Cs2CuAl4Si2 (I4/mmm); r²SCAN+rVV10; unit cell volume (Z = 2): 424.3 Å³
MnGeTeO6 (P321); r²SCAN+U+rVV10; volume of the unit cell: 292.9 Å³; number of formula units Z: 3; volume per atom: 10.85 Å³
orthorhombic Ba₄Sr₂Ca₅ (Pbam, #55); r2SCAN; unit cell volume: 1189 Å³; number of formula units Z: 2
ilmenite-type cobalt titanium trioxide; PET-OMat-S (machine-learned potential); cell volume (hexagonal axes): 316.4 Å³; number of formula units Z: 6